Computed values

crystal, space group, functional, result
C10H6CaN4O4, I41/amd, r2SCAN+rVV10 and r2SCAN, electron Fröhlich coupling constant 8.13; average ħω_LO 28 meV
Sr3Ga2N4, Pnna, DFT-r2SCAN, electron Fröhlich coupling constant 1.38; polaron binding energy E_pol (electron) 58 meV; polaron-renormalized electron effective mass 0.36 m_e; average ħω_LO 42 meV
AgBiP2S6, P-1, r2SCAN+rVV10 and r2SCAN, electron Fröhlich coupling constant 1.54; polaron binding energy E_pol (electron) 32 meV; polaron-renormalized electron effective mass 0.56 m_e; average ħω_LO 20 meV
SrZrO3, Imma, DFT-r2SCAN, electron Fröhlich coupling constant 2.55; polaron binding energy E_pol (electron) 190 meV; polaron-renormalized electron effective mass 1.2 m_e; average ħω_LO 72 meV
SrGa2Se2S2, Cccm, r2SCAN+rVV10 and r2SCAN, electron Fröhlich coupling constant 1.17; polaron binding energy E_pol (electron) 35 meV; polaron-renormalized electron effective mass 0.52 m_e; Fröhlich polaron coupling constant for holes 1.69; polaron binding energy for holes 51 meV; hole polaron effective mass 1.1 m_e
ordered In0.5Al0.5N, Pna21, DFT-r2SCAN, electron Fröhlich coupling constant 0.512; polaron binding energy E_pol (electron) 43 meV; polaron-renormalized electron effective mass 0.24 m_e; Fröhlich polaron coupling constant for holes 1.47; polaron binding energy for holes 125 meV; hole polaron effective mass 2.9 m_e
La3BiO3, C2/m, DFT-r2SCAN, electron Fröhlich coupling constant 1.55; polaron binding energy E_pol (electron) 60 meV; polaron-renormalized electron effective mass 1.3 m_e; Fröhlich polaron coupling constant for holes 1.41; polaron binding energy for holes 56 meV; hole polaron effective mass 0.58 m_e
CaBi2O5, Pbca, DFT-r2SCAN, electron Fröhlich coupling constant 1.80; polaron binding energy E_pol (electron) 93 meV; polaron-renormalized electron effective mass 0.80 m_e; average ħω_LO 50 meV
RbLaMo2O8, P4/nnc, DFT-r2SCAN, electron Fröhlich coupling constant 7.39; average ħω_LO 45 meV
Y2GeO5, P21/c, DFT-r2SCAN, electron Fröhlich coupling constant 2.02; polaron binding energy E_pol (electron) 137 meV; polaron-renormalized electron effective mass 0.74 m_e; Fröhlich polaron coupling constant for holes 6.58; average ħω_LO 66 meV
AlNbO4, C2/m, DFT-r2SCAN, electron Fröhlich coupling constant 3.30; polaron binding energy E_pol (electron) 313 meV; Fröhlich polaron coupling constant for holes 6.26; average ħω_LO 91 meV
Al(OH)2Cl·2H2O, C2/c, r2SCAN+rVV10 and r2SCAN, electron Fröhlich coupling constant 2.53; polaron binding energy E_pol (electron) 163 meV; polaron-renormalized electron effective mass 0.81 m_e; average ħω_LO 62 meV
Zn4B6O12Se, I-43m, DFT-r2SCAN, electron Fröhlich coupling constant 1.61; polaron binding energy E_pol (electron) 134 meV; polaron-renormalized electron effective mass 0.65 m_e; Fröhlich polaron coupling constant for holes 3.97; polaron binding energy for holes 341 meV
SrCaZnSb2, Cmc21, r2SCAN+rVV10 and r2SCAN, electron Fröhlich coupling constant 0.616; polaron binding energy E_pol (electron) 12 meV; polaron-renormalized electron effective mass 0.32 m_e; Fröhlich polaron coupling constant for holes 0.640; polaron binding energy for holes 13 meV; hole polaron effective mass 0.39 m_e
K2Pt(CN)6, P-31m, DFT-r2SCAN, electron Fröhlich coupling constant 10.0; average ħω_LO 23 meV
GeSiON2, P21, DFT-r2SCAN, electron Fröhlich coupling constant 1.06; polaron binding energy E_pol (electron) 103 meV; polaron-renormalized electron effective mass 0.52 m_e; Fröhlich polaron coupling constant for holes 3.11; polaron binding energy for holes 315 meV
Na2S·5H2O, Cmcm, r2SCAN+rVV10 and r2SCAN, electron Fröhlich coupling constant 2.35; polaron binding energy E_pol (electron) 128 meV; polaron-renormalized electron effective mass 0.67 m_e; average ħω_LO 53 meV
KH4C2PO6, P21, DFT-r2SCAN, electron Fröhlich coupling constant 10.5; Fröhlich polaron coupling constant for holes 12.5; average ħω_LO 61 meV
Al2(PO4)(OH)3, C2/m, DFT-r2SCAN, electron Fröhlich coupling constant 1.95; polaron binding energy E_pol (electron) 189 meV; polaron-renormalized electron effective mass 0.71 m_e; Fröhlich polaron coupling constant for holes 5.73; average ħω_LO 94 meV
scheelite DyVO4, -, DFT-r2SCAN, electron Fröhlich coupling constant 4.07; polaron binding energy E_pol (electron) 272 meV; polaron-renormalized electron effective mass 9.1 m_e; Fröhlich polaron coupling constant for holes 4.01; polaron binding energy for holes 268 meV; hole polaron effective mass 9.7 m_e
KH2PO2, C2/c, DFT-r2SCAN, electron Fröhlich coupling constant 5.04; polaron binding energy E_pol (electron) 203 meV; Fröhlich polaron coupling constant for holes 9.72; average ħω_LO 38 meV
antifluorite Li2Se, -, DFT-r2SCAN, electron Fröhlich coupling constant 1.22; polaron binding energy E_pol (electron) 60 meV; polaron-renormalized electron effective mass 0.47 m_e; Fröhlich polaron coupling constant for holes 2.07; polaron binding energy for holes 102 meV; hole polaron effective mass 1.7 m_e